Simulation summary

Formula	Space group	Method	Result	experiment
orthorhombic ScCoC2	Amm2	r2SCAN	ΔE_hull 2 meV per atom; cohesive energy (E_coh) 6.35 eV/atom; Fermi-level density of states 0.36 per eV per atom; bare Sommerfeld coefficient 3.44 mJ/(mol K²); theoretical density 5.10 g cm⁻³	-
Ge3Si	R3m	PET-OMAD-S (machine-learned potential)	wavenumber of the lowest-lying optical phonon at the Brillouin zone centre (negative if imaginary) 63.37 cm⁻¹; average linear thermal expansion coefficient at 300 K 5.127 ppm/K; α⊥c(300 K) 2.536 ppm/K; CTE ∥ c at 300 K 10.31 ppm/K; mean Gruneisen parameter ⟨γ⟩ (300 K) 0.634; constant-pressure heat capacity at 300 K 90.04 J/(mol K)	-
V11Fe	Immm	r2SCAN	ΔE_hull 8 meV per atom; cohesive energy (E_coh) 4.70 eV/atom; Fermi-level density of states 1.20 per eV per atom; bare Sommerfeld coefficient 34.1 mJ/(mol K²); theoretical density 6.52 g cm⁻³	-
trigonal ZrP2O6F2	P-3m1	r2SCAN+rVV10	CV,m at 50 K 36 J/(mol K); CV,m at 100 K 84 J/(mol K); CV,m at 200 K 144 J/(mol K); CV,m at 298 K 182 J/(mol K); CV,m at 600 K 236 J/(mol K); CV,m at 1000 K 258 J/(mol K)	-
Ti2CuGa	P4/mmm	r2SCAN	ΔE_hull 62 meV per atom; cohesive energy (E_coh) 4.34 eV/atom; Fermi-level density of states 0.62 per eV per atom; bare Sommerfeld coefficient 5.84 mJ/(mol K²); theoretical density 6.38 g cm⁻³	-
PuPt5	F-43m	r2SCAN	ΔE_hull 88 meV per atom; cohesive energy (E_coh) 5.86 eV/atom; Fermi-level density of states 0.85 per eV per atom; bare Sommerfeld coefficient 12.12 mJ/(mol K²); theoretical density 19.28 g cm⁻³; DFT+SOC formation energy -0.583 eV/atom	PuPt5 (phase not stated): formation enthalpy = -265 kJ/mol (298 K, Knudsen effusion mass spectrometry)
Sc6RuBi2	P-62m	r2SCAN	ΔE_hull 3 meV per atom; cohesive energy (E_coh) 4.50 eV/atom; Fermi-level density of states 0.70 per eV per atom; bare Sommerfeld coefficient 14.85 mJ/(mol K²); theoretical density 6.28 g cm⁻³; DFT+SOC formation energy -0.586 eV/atom	-
Sr2MgGe2O7 melilite	-	r2SCAN	vibrational contribution to the entropy at 50 K 24 J/(mol K); vibrational contribution to the entropy at 100 K 78 J/(mol K); vibrational contribution to the entropy at 200 K 180 J/(mol K); vibrational contribution to the entropy at 298 K 263 J/(mol K); vibrational contribution to the entropy at 600 K 440 J/(mol K); vibrational contribution to the entropy at 1000 K 584 J/(mol K)	-
CdI2-type cobaltous bromide (CoBr2)	-	r2SCAN+U+rVV10	CV,m at 50 K 29.4 J/(mol K); CV,m at 100 K 55.5 J/(mol K); CV,m at 200 K 69.0 J/(mol K); CV,m at 298 K 72.0 J/(mol K); CV,m at 600 K 74.1 J/(mol K); CV,m at 1000 K 74.7 J/(mol K)	heat capacity = 79.5 J/(mol K) (298 K)
rhombohedral Zr2RhCo	R-3m	PBEsol+DMFT	linear specific heat coefficient γ 15.720 mJ/(mol K²)	-
cubic vanadium(IV) carbide (VC)	-	PET-OMAD-S (machine-learned potential)	average linear thermal expansion coefficient at 300 K 7.523 ppm/K; mean Gruneisen parameter ⟨γ⟩ (300 K) 1.900; constant-pressure heat capacity at 300 K 35.84 J/(mol K); entropy at 298.15 K 32.56 J/(mol K)	linear thermal expansion coefficient = 7.2 10⁻⁶/K (290 to 463 K), heat capacity = 7.97 cal/(mol K) (293 K), standard entropy = 6.77 cal/(mol K) (298 K)
tetragonal LuNi4As2	P42/mnm	r2SCAN	ΔE_hull 0.0 meV per atom; cohesive energy (E_coh) 4.72 eV/atom; Fermi-level density of states 0.64 per eV per atom; bare Sommerfeld coefficient 10.50 mJ/(mol K²); theoretical density 9.81 g cm⁻³	-
cubic Ni3PdSi8	Pm-3m	PBEsol	average linear thermal expansion coefficient at 300 K 10.08 ppm/K; mean Gruneisen parameter ⟨γ⟩ (300 K) 1.724; constant-pressure heat capacity at 300 K 268.0 J/(mol K); entropy at 298.15 K 281.3 J/(mol K)	-
NiMnSe4	P2/m	r2SCAN+rVV10	ΔE_hull 42 meV per atom; cohesive energy (E_coh) 3.67 eV/atom; Fermi-level density of states 0.33 per eV per atom; bare Sommerfeld coefficient 4.68 mJ/(mol K²); theoretical density 5.85 g cm⁻³	-
Cu3Si	Pmmn	r2SCAN	CV,m at 50 K 22.4 J/(mol K); CV,m at 100 K 58.0 J/(mol K); CV,m at 200 K 85.2 J/(mol K); CV,m at 298 K 92.8 J/(mol K); CV,m at 600 K 98.0 J/(mol K); CV,m at 1000 K 99.2 J/(mol K)	-
orthorhombic Zr3PtP	Cmcm	r2SCAN	ΔE_hull 83 meV per atom; cohesive energy (E_coh) 6.34 eV/atom; Fermi-level density of states 0.46 per eV per atom; bare Sommerfeld coefficient 5.45 mJ/(mol K²); theoretical density 8.20 g cm⁻³; DFT+SOC formation energy -1.116 eV/atom	-